First-principles data

| Formula | Space group | Method | Result |
|---|---|---|---|
| Pt2SnGeTe2 | P-1 | r²SCAN+rVV10 | unit cell volume 272.4 Å³; number of atoms in the cell 12 |
| NaHgCl2 | No. 123 | AM05 | unit cell volume 100.6 Å³; number of atoms in the cell 4; volume per atom 25.14 Å³ |
| defect chalcopyrite CdGa2Se4 | No. 82 | PBEsol | unit cell volume (14 atoms) 353.8 Å³; volume per atom 25.27 Å³ |
| Lu3ScN2O3 | Cm | r2SCAN | unit cell volume (18 atoms) 253.0 Å³ |